Simulation summary

- α-quartz GeO2 in P3121, F on O's site next to Hf on Ge's site: HSE06 hybrid DFT (remark: shallow levels aren't counted) highest stable charge state 1 e
- EuB₂S₄ in P2₁/c, monoclinic: r2SCAN meta-GGA net spin moment 1.00 Bohr magnetons per atom
- TiLaAsO₂ in Cmcm, orthorhombic, electrons: HSE06 with spin–orbit coupling (PF/τ)_max (300 K) 11 ×10¹⁰ W/(m K² s), (PF/τ)_max (600 K) 30 ×10¹⁰ W/(m K² s), (PF/τ)_max (900 K) 43 ×10¹⁰ W/(m K² s)
- FeDy₃Ge₃ in C2/m, monoclinic: r2SCAN+rVV10 (remark: 4f moments left out) largest atomic magnetic moment 2.55 μB, magnetization 0.00 T, abs(P(E_F)) 0.00 %, magnetic energy difference ΔE = E_other − E_FM (lowest-energy other order) -88 meV per magnetic atom
- WAlScO₆ in P3̄1c, trigonal, electrons: HSE06 with spin–orbit coupling (PF/τ)_max (300 K) 15 ×10¹⁰ W/(m K² s), (PF/τ)_max (600 K) 25 ×10¹⁰ W/(m K² s), (PF/τ)_max (900 K) 26 ×10¹⁰ W/(m K² s)
- Ge3SiS8 in P-4m2, (113) surface: r2SCAN+rVV10 surface formation energy 0.78 J m⁻²
- Rb3AuGe4 in Pmmn: r2SCAN shifted to the HSE06 gap RI at 589 nm (along a) 3.39, real part of the refractive index for E ∥ b at 589 nm 3.13, RI at 589 nm (along c) 4.08
- La2Pd3GeSi4 in P-4m2: r2SCAN meta-GGA calculated E_g 0.00 eV